{"compound": "BaSrBr2F2", "space_group": "P4mm, tetragonal", "method": "r2SCAN with spin–orbit coupling", "spin-orbit split-off energy [eV]": 0.52, "SOC-induced valence-band spin splitting [meV]": 0.00, "energy separation of the spin-split conduction bands [meV]": 0.00}
{"compound": "AlSiTe3", "space_group": "P-31m", "system": "holes", "method": "r2SCAN with spin–orbit coupling", "remark": "The undoped crystal's own electrons and holes change the coefficient by 10 μV/K or more up to 10¹⁸ per cm³ at 900 K, and the second set's often at heavier doping and lower temperature too. Those values hang on the gap, and on giving electrons and holes the same relaxation time. r2SCAN usually makes a gap too narrow. HSE06 gives these bands a gap of 1.47 eV", "Seebeck coefficient (1e+18 cm⁻³ doping, 900 K) [μV K⁻¹]": 709, "Seebeck coefficient (1e+19 cm⁻³ doping, 900 K) [μV K⁻¹]": 536, "Seebeck coefficient (1e+20 cm⁻³ doping, 900 K) [μV K⁻¹]": 344, "Seebeck coefficient (1e+21 cm⁻³ doping, 900 K) [μV K⁻¹]": 175}
{"compound": "Zr2Cr4Si5", "space_group": "Ibam, orthorhombic", "system": "chromium–zirconium anti-site defect pair, charge: 0", "method": "r2SCAN meta-GGA", "E_f (close antisite pair) [eV]": 1.39}
{"compound": "In7AlP2Sb6", "space_group": "Pm, monoclinic", "system": "Hf-on-In substitution (HfIn) (site 3 of 7), substitution level 1/14", "method": "r2SCAN meta-GGA", "remark": "doubtful", "substitutional energy [eV]": 0.69}
{"compound": "Sr6Sn2NF", "space_group": "Fm-3m, cubic", "method": "r2SCAN+rVV10", "average Bader volume of Sr [Å3]": 21.0, "average Bader volume of Sn [Å3]": 59.9, "average Bader volume of N [Å3]": 18.8, "average Bader volume of F [Å3]": 15.1}
{"compound": "Sc3RuCu2", "space_group": "P4/mmm, tetragonal", "method": "vdW-DF2", "N(E) within ~0.2 eV of EF [states/eV per atom]": 0.722}
{"compound": "Ba2ZnSb2", "space_group": "Ibam, orthorhombic", "system": "C-on-Sb substitution (CSb)", "method": "r2SCAN+rVV10 with HSE06 band edges", "remark": "further charges may be stable", "(+/-) CTL above the VBM [eV]": 0.34, "(+/-) CTL below the CBM [eV]": 0.46}
{"compound": "Be2Zn", "space_group": "Fd-3m", "method": "DFT-LDA", "softest optical mode frequency at q = 0 (negative if unstable) [cm-1]": 167.0}
{"compound": "ordered Mg0.75Zn0.25O", "space_group": "Cmmm, orthorhombic", "system": "300 K", "method": "r2SCAN meta-GGA", "force from third-order IFCs as % of that from second-order IFCs at classical thermal displacements": 14, "4ph percentage of the scattering rate of heat-carrying modes": 10, "coherences' conductivity κC as a percentage of total lattice thermal conductivity": 4}
{"compound": "LuAuF6", "space_group": "R-3, rhombohedral", "system": "at the lattice parameters of YAuF6", "method": "PBEsol+U", "N(E) within ~0.2 eV of EF [states/eV per atom]": 0.751}
{"compound": "BaBiO2I", "space_group": "Cmcm, orthorhombic", "method": "HSE06 hybrid DFT", "calculated direct gap Eg^dir [eV]": 4.22, "calculated band gap in the presence of spin-orbit coupling [eV]": 3.72, "calculated spin-orbit-corrected direct band-gap energy [eV]": 3.83}
{"compound": "Y4P2SeS", "space_group": "P2/m", "method": "r2SCAN meta-GGA", "imaginary dielectric function ε2 (interband only) at 3 eV": 5.0, "imaginary dielectric function ε2 (interband only) at 5 eV": 7.5}
{"compound": "Sr2LaAlO5", "space_group": "Pbcm, orthorhombic", "method": "r2SCAN+U ΔSCF, scaled to measurement", "predicted lowest Ce³⁺ 4f → 5d excitation energy [eV]": 2.88}
{"compound": "K3BiS3", "space_group": "P2_13, cubic", "method": "r2SCAN and r2SCAN+rVV10", "maximum polar-mode LO frequency ωLO [cm-1]": 320}
{"compound": "DyIr2Si2", "space_group": "P4/nmm, tetragonal", "method": "r2SCAN meta-GGA", "spread of SC gap Δ(k) over the FS, r2SCAN [%]": 41, "r2SCAN superconducting coherence length in the clean limit [nm]": 202, "clean-limit London penetration depth (r2SCAN) [nm]": 60, "λ⟨ω²⟩ (r2SCAN) [meV²]": 245, "logarithmic average phonon frequency ω_log in r2SCAN [meV]": 12.4}
{"compound": "SnSe2/BiTeI vdW heterojunction", "method": "r2SCAN+rVV10", "binding energy between the layers [meV/Å²]": 11.21, "van der Waals gap [Å]": 3.598}
{"compound": "YCoIr4", "space_group": "Cmmm, orthorhombic", "method": "MACE-MPA-0 (machine-learned potential)", "bulk modulus K [GPa]": 214}
{"compound": "CaCuAsO4", "space_group": "Imma, orthorhombic", "method": "r2SCAN meta-GGA", "C11 [GPa]": 133, "C12 [GPa]": 57.2, "C13 [GPa]": 63.5, "C22 [GPa]": 95.7, "C23 [GPa]": 65.7, "C33 [GPa]": 260}
{"compound": "CoRhSi", "space_group": "P4/nmm, tetragonal", "method": "r2SCAN meta-GGA", "g(EF) [per eV per atom]": 0.38}
{"compound": "In6Te2S", "space_group": "C2/m, monoclinic", "method": "PET-OMat-S (machine-learned potential)", "remark": "without LO-TO splitting", "highest optical phonon frequency at Γ [cm-1]": 131}
{"compound": "Ba2Pt6AlP", "space_group": "R-3m, rhombohedral", "method": "r2SCAN meta-GGA", "Ba 5p orbital occupancy per atom": 6.0, "occupied Ba 5p band centre relative to EF [eV]": -13.36, "Pt 5d orbital occupancy per atom": 9.1, "occupied Pt 5d band centre relative to EF [eV]": -3.09, "Al 3p orbital occupancy per atom": 2.4, "occupied Al 3p band centre relative to EF [eV]": -3.33}
{"compound": "Zr2TaNb3N2", "space_group": "Imma", "method": "r2SCAN+D3(BJ)-ATM", "N(E) within ~0.4 eV of EF [states/eV per atom]": 0.679, "mixing enthalpy with respect to P4/nmm ZrNb2N and P4/nmm ZrTa2N [meV atom⁻¹]": 0.602}
{"compound": "Mg3SeS2", "space_group": "Cc, monoclinic", "system": "electrons as charge carriers", "method": "HSE06 with spin–orbit coupling", "Seebeck coefficient (1e+18 cm⁻³ doping, 300 K) [μV K⁻¹]": -314, "Seebeck coefficient (1e+19 cm⁻³ doping, 300 K) [μV K⁻¹]": -136, "Seebeck coefficient (1e+20 cm⁻³ doping, 300 K) [μV K⁻¹]": -37}
{"compound": "Fe2CuAl2", "space_group": "R-3m, rhombohedral", "method": "r2SCAN meta-GGA", "orbital-resolved DOS at EF for Fe 3d (eV⁻¹ per Fe atom)": 0.48, "orbital-resolved DOS at EF for Cu 3d (eV⁻¹ per Cu atom)": 0.11, "orbital-resolved DOS at EF for Al 3p (eV⁻¹ per Al atom)": 0.25}
{"compound": "Bi2TeI", "space_group": "R-3m, rhombohedral", "system": "p-type carriers", "method": "r2SCAN with spin–orbit coupling", "remark": "The undoped crystal's own electrons and holes change the coefficient by 10 μV/K or more up to 10²⁰ per cm³ at 300 K, up to 10²⁰ at 600 K and up to 10²¹ at 900 K, and the second set's often at heavier doping and lower temperature too. Those values, of which some even have their sign reversed, hang on the overlap, and on giving electrons and holes the same relaxation time. r2SCAN can close a real gap. HSE06 gives these bands no gap", "Seebeck coefficient (1e+19 cm⁻³ doping, 600 K) [μV K⁻¹]": -2, "Seebeck coefficient (1e+20 cm⁻³ doping, 600 K) [μV K⁻¹]": 20, "Seebeck coefficient (1e+21 cm⁻³ doping, 600 K) [μV K⁻¹]": 30}
{"compound": "CaPO3", "space_group": "P2_1/c, monoclinic", "method": "r2SCAN meta-GGA", "maximum phonon frequency [cm-1]": 1172, "highest zone-centre LO frequency [cm-1]": 1171, "centroid of the phonon DOS [cm-1]": 447, "Debye temperature from the mean phonon frequency [K]": 858, "largest phonon DOS gap [cm-1]": 222, "zero-point energy [meV atom⁻¹]": 83.2}
{"compound": "TlFeMo2O8", "space_group": "P-3m1", "method": "HSE06 hybrid DFT", "calculated electronic band gap [eV]": 3.57}
{"compound": "SrCuRuO5", "space_group": "C2/c, monoclinic", "method": "r2SCAN+U", "calculated insulating-spin bandgap [eV]": 0.70}
{"compound": "Sr2AgCuSe2F2", "space_group": "P-4m2, tetragonal", "method": "r2SCAN with spin–orbit coupling", "intrinsic Seebeck coefficient along the a axis at 900 K [μV K⁻¹]": -444, "thermoelectric power of the undoped crystal parallel to the c axis at 900 K [μV K⁻¹]": -888}
{"compound": "Ta4FeZn", "space_group": "P4/mcc, tetragonal", "method": "r2SCAN meta-GGA", "N(EF) including spin-orbit coupling [per eV per atom]": 0.81, "binding energy per atom relative to free atoms (SOC included) [eV atom⁻¹]": 6.05}
{"compound": "Ni5PdS8", "space_group": "F-43m", "method": "HSE06 hybrid DFT", "largest unsigned sphere-projected magnetic moment among nickel sites [μB]": 1.31, "largest unsigned sphere-projected magnetic moment among palladium sites [μB]": 0.55, "largest unsigned sphere-projected magnetic moment among sulfur sites [μB]": 0.17}
{"compound": "YNiSb", "space_group": "F-43m", "system": "holes", "method": "r2SCAN with spin–orbit coupling", "remark": "The undoped crystal's own electrons and holes change the coefficient by 10 μV/K or more up to 10¹⁹ per cm³ at 600 K and up to 10²⁰ at 900 K, and the second set's often at heavier doping and lower temperature too. Those values hang on the gap, and on giving electrons and holes the same relaxation time. HSE06 gives these bands a gap of 0.39 eV", "Seebeck coefficient (1e+18 cm⁻³ doping, 300 K) [μV K⁻¹]": 447, "Seebeck coefficient (1e+19 cm⁻³ doping, 300 K) [μV K⁻¹]": 257, "Seebeck coefficient (1e+20 cm⁻³ doping, 300 K) [μV K⁻¹]": 108, "Seebeck coefficient (1e+21 cm⁻³ doping, 300 K) [μV K⁻¹]": 33}